DFT results

Compound	Space group	System	Method	Remark	Result
La$_2$ZnS$_4$ (lanthanum zinc sulfide)	No. 11	-	r2SCAN+rVV10	-	computed minimum direct energy gap 1.34 eV
Na$_2$TlBiBr$_6$ (sodium thallium bismuth bromide)	No. 146	-	r2SCAN+rVV10 shifted to the HSE06 gap	-	E$_{onset}$ (direct absorption, α = 1/μm) 3.77 eV; computed onset energy in excess of the band gap E$_g$ 0.08 eV; E$_{onset}$ (direct absorption, α = 10/μm) 3.96 eV; α$_{direct}$ at λ = 589 nm 0.00 per μm; maximum theoretical PV efficiency for a 0.5-micrometer-thick absorber (direct absorption only) 0.3 %
La$_2$Ni$_4$Sn$_3$Sb (lanthanum nickel tin antimonide)	No. 115	-	r2SCAN	-	Sb 5p PDOS at E$_F$ (states/eV/Sb atom) 0.21
Pu(BH$_4$)$_2$	No. 166	-	r2SCAN	-	volume 8.4 Å^3/atom
Y2NiTe	Cmcm	-	r2SCAN	-	CIELAB lightness L* 68; redness (a*) -2; color parameter b* 6; chroma (C*$_{ab}$) 6
P6/mmm TaB$_2$(0001)/F-43m ZnSe(110) junction	-	-	r2SCAN+rVV10	this method failed a lab check: work of separation	work of interfacial separation 2.34 J m-2
Y$_3$ScO$_6$ (yttrium scandium oxide)	No. 36	Mg on the Sc site (MgSc)	r2SCAN with HSE06 band edges	-	zero-phonon line for electron capture in charge state 0 4.40 eV; reorganization energy for electron capture by the q = 0 defect 1.26 eV; average phonon energy for electron capture in charge state 0 57 meV; lower limit of the Huang-Rhys parameter for electron capture at q = 0 22.1; classical barrier for electron capture by multiphonon emission at a center of charge 0 1.95 eV; emission peak energy for radiative electron capture in charge state 0 3.14 eV
SrPd$_6$As$_2$ (strontium palladium arsenide)	No. 123	-	r2SCAN	-	Bader volume averaged over Sr sites 18.1 Å^3; Bader volume averaged over Pd sites 17.2 Å^3; Bader volume averaged over As sites 19.6 Å^3